{"formula": "Ca2VO4Cl", "sg": "Pbcm", "case": "N at the O position (N_{O}), 8e site (0.46, 0.23, 0.62)", "xc": "r²SCAN with HSE06 band edges", "E(3+/2+) - E_VBM [eV]": 0.39, "E_CBM - E(3+/2+) [eV]": 4.54, "E(2+/+) - E_VBM [eV]": 0.78, "E_CBM - E(2+/+) [eV]": 4.15, "E(+/0) - E_VBM [eV]": 1.75, "E_CBM - E(+/0) [eV]": 3.18}
{"formula": "In2Ga3As2Sb3", "sg": "R3m", "case": "-0.5% biaxial strain in the (10-10) plane", "xc": "PET-OMAD-S (machine-learned potential)", "remark": "without LO-TO splitting", "highest Γ-point phonon frequency [cm⁻¹]": 244}
{"formula": "aurous iodide (AuI)", "sg": "P4_2/ncm", "case": "conduction-band electrons", "xc": "r²SCAN + SOC", "(S²σ/τ)_max at T = 300 K [×10¹⁰ W/(m K² s)]": 21, "(S²σ/τ)_max at T = 600 K [×10¹⁰ W/(m K² s)]": 52, "(S²σ/τ)_max at T = 900 K [×10¹⁰ W/(m K² s)]": 76}
{"formula": "olivine magnesium orthogermanate", "case": "Mg interstitial (Mg_{i})", "xc": "r²SCAN with HSE06 band edges", "remark": "further charges may be stable", "no. of unpaired e⁻ (charge +2)": 0.00, "no. of unpaired e⁻ (charge +1)": 1, "no. of unpaired e⁻ (charge 0)": 0.00}
{"formula": "wurtzite aluminium nitride", "case": "interstitial Si diffusion, charge state 0", "xc": "r2SCAN meta-GGA", "remark": "this method missed its lab check", "diffusion barrier in the (0 0 1) plane [eV]": 0.70}
{"formula": "YInBr6", "sg": "C2", "xc": "r²SCAN+rVV10 shifted to the HSE06 gap", "principal refractive index at 589 nm (axis nearly normal to the ab plane)": 1.97, "refractive index n at 3° from [100] (λ = 589 nm)": 2.01, "refractive index for 589 nm light polarised parallel to the b-axis": 2.01}
{"formula": "kyanite (Al2SiO5)", "case": "conduction-band electrons", "xc": "HSE06 + SOC", "Seebeck coefficient at 300 K and a carrier concentration of 1e+18 cm⁻³ [μV K⁻¹]": -379, "Seebeck coefficient at 300 K and a carrier concentration of 1e+19 cm⁻³ [μV K⁻¹]": -191, "Seebeck coefficient at 300 K and a carrier concentration of 1e+20 cm⁻³ [μV K⁻¹]": -57}
{"formula": "SnNbGe2", "sg": "Pmc2_1", "xc": "HSE06 hybrid DFT", "atomic volume [Å³ per atom]": 19.4}
{"formula": "Zr2Ni6Zn", "sg": "C2/m", "xc": "r2SCAN meta-GGA", "mean Bader atomic volume of zirconium [Å³]": 13.3, "mean Bader atomic volume of nickel [Å³]": 13.0, "mean Bader atomic volume of zinc [Å³]": 11.9}
{"formula": "Fr2In4O7", "sg": "P-31m", "xc": "r2SCAN meta-GGA", "energy above the hull (EAH) [meV per atom]": 48, "crystallographic density Dx [g/cm³]": 7.77, "formation energy per atom including spin-orbit coupling [eV atom⁻¹]": -1.673}
{"formula": "C10H12N2O2", "sg": "P-1", "xc": "HSE06 hybrid DFT", "theoretical electronic band gap [eV]": 3.56}
{"formula": "FeSn4", "sg": "P4/mcc", "case": "+1.5% biaxial strain in the (001) plane", "xc": "PBEsol+DMFT", "theoretical electronic band gap [eV]": 0.00}
{"formula": "Cu2CdGeSe2S2", "sg": "P-42m", "case": "(2,2) superlattice", "xc": "r2SCAN meta-GGA", "electron effective mass m* [m_e]": 0.08}
{"formula": "SrGdO4", "sg": "Cm", "xc": "HSE06 hybrid DFT", "G_VRH [GPa]": 23.99, "polycrystalline Young's modulus (Hill) [GPa]": 64.96, "max. atomic spin moment ms [μ_B]": 6.899, "Poisson's ratio (Voigt–Reuss–Hill average)": 0.354, "vL (polycrystal) [km/s]": 4.415, "polycrystalline transverse sound velocity [km/s]": 2.099}
{"formula": "monolayer InSe on a Nb(100) electrode", "xc": "r²SCAN+rVV10 with HSE06 band edges", "remark": "the sheet didn't stay whole; this method failed a lab check: a barrier's change between two contacts, against spectra", "n-type Schottky barrier height [eV]": 0.935, "p-type Schottky barrier height [eV]": 1.477}
{"formula": "Fd-3m YIr2(111) deposited on P-3m1 Ge2As2Te5(0001)", "xc": "r²SCAN+rVV10", "smallest cross-interface atomic separation [Å]": 2.45}
{"formula": "melt-quenched amorphous Y0.4Al0.35Si0.25Ox", "xc": "HSE06 hybrid DFT", "remark": "a learned potential made the glass", "theoretical gap with tail states [eV]": 5.514}
{"formula": "Sc3CuS", "sg": "Cmcm", "case": "(130) surface, ending in ScCu over 2 Sc", "xc": "r2SCAN meta-GGA", "change in distance of the outermost Sc atoms from the slab midplane on relaxation [Å]": -0.27, "change in distance of the outermost Cu atoms from the slab midplane on relaxation [Å]": -0.25}
{"formula": "(100) SrTe3 surface", "sg": "P-42_1m", "case": "15.5 Å thick film", "xc": "DFT-LDA", "surface ionization potential [eV]": 5.20}
{"formula": "ZrP2Se7", "sg": "Fddd", "xc": "r²SCAN+rVV10", "Vzz(Zr) [×10²¹ V/m²]": -6.01, "Zr quadrupolar asymmetry parameter ηQ": 0.96, "unsigned quadrupole coupling constant (QCC) of Zr [MHz]": 25.6, "highest Zr NQR frequency [MHz]": 6.81, "Vzz(P) [×10²¹ V/m²]": 2.55, "P quadrupolar asymmetry parameter ηQ": 0.83}
{"formula": "Ti3N", "sg": "R-3c", "xc": "r2SCAN meta-GGA", "ħω_p,a [eV]": 2.4, "plasma energy along the c axis [eV]": 3.4}
{"formula": "(221) full-Heusler Rh2MnGe surface", "xc": "r2SCAN meta-GGA", "surface energy per unit area [J/m²]": 1.78}
{"formula": "ZrVMo2N4", "sg": "P2/m", "case": "P2/m ordering, 44% unlike pairs", "xc": "GGA-PBEsol", "density of states within about 0.4 eV of the Fermi energy [states/eV per atom]": 0.453}
{"formula": "Fe2Pt2Cu3", "sg": "C2/m", "xc": "r2SCAN meta-GGA", "modulus of elasticity in shear [GPa]": 56.7, "E [GPa]": 154, "Poisson's ratio": 0.36, "crystallographic density Dx [g/cm³]": 12.7, "bulk modulus of elasticity [GPa]": 185, "universal anisotropy index (5G_V/GR + KV/KR − 6)": 1.7}
{"formula": "(001) Ca3InN3 surface", "sg": "Cmcm", "case": "Ca3InN3-terminated, with Ca3InN3 beneath, from the bulk band edges", "xc": "r2SCAN meta-GGA", "surface ionization potential [eV]": 3.55}
{"formula": "Sb2O2(CO3)", "sg": "Cm", "xc": "r²SCAN+rVV10", "elastic stiffness C11 [GPa]": 102, "elastic stiffness C12 [GPa]": 40.0, "elastic stiffness C13 [GPa]": 9.3, "elastic stiffness C22 [GPa]": 90.4, "elastic stiffness C23 [GPa]": 15.4, "elastic stiffness C33 [GPa]": 38.0}
{"formula": "SrIrZn2", "sg": "R3m", "case": "-4.5% equibiaxial strain in (0001)", "xc": "SG4", "remark": "without LO-TO splitting", "highest Γ-point phonon frequency [cm⁻¹]": 292}
{"formula": "CsCdCoH6", "sg": "P312", "case": "under 3 GPa pressure", "xc": "MN12-L", "electron effective mass m* [m_e]": 0.65}
{"formula": "amorphous Zr2Al2O7", "case": "O vacancy, mean over sites", "xc": "HSE06 hybrid DFT", "remark": "this method missed its lab check; a learned potential made the glass", "Et − EV, vertical transition +1 → +2 [eV]": 2.46, "vertical (Franck–Condon) +1 → +2 transition level below the CBM [eV]": 2.81, "Et − EV, vertical transition +1 → 0 [eV]": 5.06, "vertical (Franck–Condon) +1 → 0 transition level below the CBM [eV]": 0.22, "Et − EV, vertical transition 0 → +1 [eV]": 2.78, "vertical (Franck–Condon) 0 → +1 transition level below the CBM [eV]": 2.49}
{"formula": "La2MgTe3Se", "sg": "Pnma", "case": "Ca at the La position (Ca_{La})", "xc": "the study of a defect (r²SCAN, along one configuration coordinate)", "RT width of the acceptor PL band [eV]": 0.40, "Huang-Rhys factor of the defect": 31.8}
{"formula": "Ba2Ta2O7", "sg": "Imma", "xc": "r2SCAN meta-GGA", "energy above the hull (EAH) [meV per atom]": 52, "cohesive energy of the solid [eV atom⁻¹]": 6.88, "crystallographic density Dx [g/cm³]": 7.62, "formation energy per atom including spin-orbit coupling [eV atom⁻¹]": -3.252}
{"formula": "La2Sc2Bi2P", "sg": "I4/mmm", "xc": "r²SCAN+rVV10", "elastic stiffness C11 [GPa]": 150, "elastic stiffness C12 [GPa]": 25.8, "elastic stiffness C13 [GPa]": 20.2, "elastic stiffness C33 [GPa]": 147, "elastic stiffness C44 [GPa]": 17.9, "elastic stiffness C66 [GPa]": 37.7}